| Compound | Space group | Functional | Unit-cell volume [Å³] | Number of formula units Z | Volume per atom [Å³] |
|---|---|---|---|---|---|
| KMgBN2 | I-4m2 | DFT-LDA | 175.1 | 2 | 17.51 |